Cs1 Rb1 S2 Se1 Si1 (space group C2/m) by HSE06 -> calculated Eg 3.61 eV
La1 Pu2 Te6 Tl3 (space group C2/m) by HSE06 -> calculated smallest direct band-gap energy Eg,dir 1.38 eV
S1 Se3 Zn4 (space group P-43m) by r2SCAN -> magnetic moment per atom 0.00 μB/atom
MoAlB MAB phase (space group Cmcm) by r2SCAN -> wavelength of the dip in R(λ) 740 nm, reflectivity at the bottom of the spectral dip 40 %
PrZnGa (space group P63/mmc) by r2SCAN -> single-crystal elastic constant C11 159 GPa, single-crystal elastic constant C12 35.0 GPa, single-crystal elastic constant C13 45.6 GPa, single-crystal elastic constant C33 88.3 GPa, single-crystal elastic constant C44 60.5 GPa
As1 P1 Si1 Zn1 (space group Cc), n-type carriers by r2SCAN with spin–orbit coupling -> highest power factor normalised by the relaxation time at 300 K 11 ×10¹⁰ W/(m K² s), highest power factor normalised by the relaxation time at 600 K 32 ×10¹⁰ W/(m K² s), highest power factor normalised by the relaxation time at 900 K 61 ×10¹⁰ W/(m K² s)
Ag2CdSiO4 (space group I-4) by r2SCAN with spin–orbit coupling (remark: The undoped crystal's own electrons and holes change the coefficient by 10 μV/K or more up to 10¹⁸ per cm³ at 300 K, up to 10¹⁹ at 600 K and up to 10²⁰ at 900 K, and the second set's often at heavier doping and lower temperature too. Those values, of which some even have their sign reversed, hang on the gap, and on giving electrons and holes the same relaxation time. r2SCAN usually makes a gap too narrow. HSE06 gives these bands a gap of 1.24 eV) -> Seebeck coefficient S of the undoped material at 300 K -264 μV/K, Seebeck coefficient S of the undoped material at 600 K -166 μV/K, Seebeck coefficient S of the undoped material at 900 K -145 μV/K
Fe1 Mg2 O6 Pt1 (space group R3) by r2SCAN+U -> formation energy from the elements -1.83 eV atom⁻¹
Au1 In3 Sb4 (space group I-42m) by MS-PBEl -> calculated Eg 0.00 eV
Ba1 N2 Zr1 (space group P4/nmm), Al atom occupying a Zr lattice site (Al_{Zr}) by r2SCAN with HSE06 band edges -> no. of unpaired electrons for defect charge +1 0.00, no. of unpaired electrons for defect charge 0 1, no. of unpaired electrons for defect charge -1 0.00
Cu3 La6 Ni1 (space group Amm2), +0.5% uniaxial strain along [010] by PET-OMAD-S (machine-learned potential) -> lowest Γ-point phonon frequency excluding acoustic modes (imaginary reported as negative) -33.36 cm-1
CaPd4Ag (space group F-43m) by r2SCAN -> ε′(633 nm) -7.2, absorptive part ε2 of the complex permittivity for 633 nm light 14